Q: What does MS2 give for ZrPt3 (I4/mmm)?
A: The theoretical band-gap energy is 0.00 eV.

Task: estimate the r²SCAN, Reuss's bound at 300 K result for Rh5SrAs2 (Immm, orthorhombic).
Answer: BR (300 K, r2SCAN) 143.4 GPa

Task: estimate the r2SCAN result for ZrHfS (P3m1, trigonal).
Answer: density of states at the Fermi level with spin-orbit coupling 0.28 per eV per atom and cohesion energy calculated with SO coupling 6.04 eV atom⁻¹

Q: What does r²SCAN with HSE06 band edges give for the point defect Bi(Ag) in BiAg3O3 (I4_1, tetragonal) (Wyckoff position 8b (0.03, 0.59, 0.12), chemical potentials fixed by the host's decomposition products) (remark: further charges may be stable)?
A: The energy of defect formation with the Fermi level at the gap centre is 2.46 eV.